Calculations on Ir$_3$Mo on a-HfO$_2$ with r²SCAN with HSE06 band edges (remark: a learned potential made the glass; doubtful) yield a hole barrier of 3.276 eV. With r²SCAN with HSE06 band edges, we obtain for a magnesium atom occupying a lanthanum lattice site in lanthanum disilicate [C2/m, #12] (in the growth that favours it most) (remark: further charges may be stable) a formation energy with Fermi level at valence band top (charge 0) of 2.37 eV and a formation energy with Fermi level at valence band top (charge -1) of 4.01 eV.